DFT results

| formula | symmetry | case | method | remark | result |
|---|---|---|---|---|---|
| BaAg2In4 | Cmmm | - | r2SCAN | - | Ba 5d projected DOS at the Fermi level (states/eV per Ba atom) 0.44; Ag 4d projected DOS at the Fermi level (states/eV per Ag atom) 0.040; In 5s projected DOS at the Fermi level (states/eV per In atom) 0.086; In 5p projected DOS at the Fermi level (states/eV per In atom) 0.31 |
| GdNbO₄(010) (C2/c)/ZrSiO₄(110) (I4₁/amd) interface | - | - | r²SCAN+rVV10 | - | ideal work of separation 1.19 J/m2; shortest film–substrate distance 2.05 Å; interface dipole -0.75 eV |
| FeCo₄Pd | P3m1, no. 156 | - | HSE06 | - | DOS near E_F (about ±0.2 eV) 0.328 states/eV per atom; spin polarization P close to the Fermi level -33.34 %; maximum site-projected spin moment 3.288 μB |
| AgTl₂VCl₆ | - | (101̄0)-oriented slab, about 12 Å thick (on the ordered crystal's own axes), with F for the outermost Cl | PBEsol | - | net spin moment 0.20 Bohr magnetons per atom |
| CsBr(110) (Pm3̄m)/ZrSiO₄(100) (I4₁/amd) interface | - | - | r²SCAN+rVV10 | - | ideal work of separation 0.647 J/m2; shortest film–substrate distance 2.73 Å; interface dipole -1.79 eV |
| rutile-type chromium dioxide | - | - | r²SCAN+U | without scattering by electrons or spins | r2SCAN+U phonon thermal conductivity in the a direction at 300 K from Boltzmann transport theory 30.85 W m-1 K-1; lattice thermal conductivity along the b axis at 300 K (BTE, r2SCAN+U) 30.85 W m-1 K-1; phonon thermal conductivity in the c direction at 300 K from the BTE with r2SCAN+U force constants 53.13 W m-1 K-1; largest eigenvalue of κ_lat (r2SCAN+U, phonon BTE, T = 300 K) 53.13 W m-1 K-1; directionally averaged isotopically pure lattice thermal conductivity κ_lat at 300 K from the Boltzmann transport equation with r²SCAN+U 38.64 W m-1 K-1 |
| HfFeCo | Imma, no. 74 | - | r2SCAN | - | computed band gap with SOC 0.00 eV |
| RhIr₂Pt | R3m, no. 160 | - | r2SCAN | - | ħω_p (intraband, unscreened) 8.16 eV; minimum unscreened ħω_p over polarizations 7.20 eV; plasmonic quality factor −ε_1/ε_2 at 633 nm 0.90; solar absorptance of an opaque sample 18 %; visible light transmission (VLT) through a 10 nm film 10 %; hyperbolic spectral bandwidth Δ(ħω) 0.00 eV |
| YNi₂Ge | P6₃/mmc, no. 194 | - | r2SCAN | - | lightness in the CIE L*a*b* color space 73; CIELAB a* 0.00; CIELAB b* 5; metric chroma C*_ab 5 |
| AgZnGaS₃ | Cm, no. 8 | +2% biaxial strain in the (001) plane, other dimensions held | PBEsol | doubtful | hole eff. mass (directional harmonic avg.) 1.110 m0 |
| Zn₃SeS₂ | Cc, no. 9 | Se_Zn, site 4a at 0.02 0.41 0.01 | r²SCAN with HSE06 band edges | - | (-/2-) CTL above the VBM 2.29 eV; (-/2-) CTL below the CBM 0.69 eV |
| Li₂LaYSe₄ | P2/m, no. 10 | - | r2SCAN | - | Li–Se nearest-neighbor distance 2.84 Å; Y–Se nearest-neighbor distance 2.87 Å; La–Se nearest-neighbor distance 2.98 Å |
| Bi3AsTe6 | R3m | - | G₀W₀@r²SCAN | - | computed electronic energy gap E_g in the G0W0 approximation 0.67 eV |
| Sr₆ZnBi₂ | P6̄2m, no. 189 | - | r²SCAN+rVV10 | - | V/N 38.1 Å³/atom |
| cuspidine-type Nd₄Ga₂O₉ | - | - | r²SCAN shifted to the HSE06 gap | 4f levels left out | direct absorption onset at α = 1 μm⁻¹ 5.23 eV; computed blueshift of the absorption onset from the bandgap 0.05 eV; direct absorption onset at α = 10 μm⁻¹ 6.08 eV; linear absorption coefficient (direct transitions, 589 nm) 0.00 per μm; photovoltaic efficiency limit of a 0.5 μm film from direct optical transitions 0.0 % |
| SrIrGa6 | P4/mmm | - | r2SCAN | - | a-axis resistivity at 300 K 19 μΩ-cm; resistivity parallel to c at 300 K 37 μΩ-cm |
| antifluorite lithium telluride | Fm3̄m, no. 225 | positive charge carriers (holes) | HSE06 with spin–orbit coupling | - | maximum power factor divided by relaxation time at 300 K 7.3 ×10¹⁰ W/(m K² s); maximum power factor divided by relaxation time at 600 K 21 ×10¹⁰ W/(m K² s); maximum power factor divided by relaxation time at 900 K 41 ×10¹⁰ W/(m K² s) |
| Ba₂SrAl₂SnO₉ | P3̄m1, no. 164 | +0.75% biaxial strain in the (0001) plane | PBEsol | - | V/N 12.4 Å³/atom |
| WTeO₆ | R3̄, no. 148 | - | r2SCAN | - | bulk-to-shear modulus ratio 0.74; longitudinal sound velocity 5.70 km s⁻¹; S-wave velocity V_S 3.97 km s⁻¹; mean sound velocity v_m 4.31 km s⁻¹; θ_D 558 K; amorphous limit of the lattice thermal conductivity 1.4 W m-1 K-1 |
| Sr₂ScTaS₆ | P2₁/c, no. 14 | - | HSE06 with spin–orbit coupling | - | intrinsic Seebeck coefficient along the direction of highest electrical conductivity at 900 K -548 μV K⁻¹; 900 K undoped thermopower along the axis of second-highest σ -444 μV K⁻¹; thermopower S at 900 K (undoped, direction of third-highest electrical conductivity) -272 μV K⁻¹ |
| BeZn₃S₄ | P4̄3m, no. 215 | - | r2SCAN | - | V/N 18.2 Å³/atom |
| ordered K₀.₅Li₀.₅TlO | Cm, no. 8 | - | HSE06 | - | lowest zone-center optical phonon frequency (negative if imaginary) 51.34 cm-1 |
| Mo₂CSi | P6̄m2, no. 187 | - | r2SCAN | - | ΔE_f -0.10 eV/atom |
| Sr₂AuGe₂ | C2/m, no. 12 | - | r2SCAN | - | average atomic basin volume of strontium from Bader analysis 20.3 Å³; average atomic basin volume of gold from Bader analysis 30.7 Å³; average atomic basin volume of germanium from Bader analysis 30.9 Å³ |